r²SCAN+SOC gives hexagonal La2O3 in P-3m1 a cell volume (5 atoms) of 82.15 Å³ and a volume per atom of 16.43 Å³.
DFT (r2SCAN) gives Sn$_{6}$Se$_{2}$Te$_{3}$S in C2, #5 (remark: doubtful: the cells may differ in a second way, such as a distortion that only some of them made, so their differences needn't come from the stated change) a cell volume of 723.8 Å³ and a number of atoms in the cell of 24.